First-principles data

When W17O47 (P2/m) is calculated with r²SCAN+U, the unit cell volume is 867.2 Å³ and the number of formula units Z is 1.
We ran rev-vdW-DF2 on BiSeI (P6_3mc) and found that its unit cell volume (Z = 2) is 207.9 Å³ and its volume per atom is 34.65 Å³.
We ran DFT-r2SCAN on V8Ni3Pd (C2/m) and found that its unit cell volume (Z = 2) is 301.0 Å³.
When Ce3Pd3Bi4 (I-43d) is calculated with BEEF-vdW, the unit cell volume (40 atoms) is 1052 Å³ and the volume per atom is 26.29 Å³.